We ran r2SCAN+rVV10 on tetragonal AgGaAt4 [I-4, No. 82] and found that its mean Bader atomic volume of silver is 26.4 Å³, its mean Bader atomic volume of gallium is 17.6 Å³ and its mean Bader atomic volume of astatine is 50.8 Å³.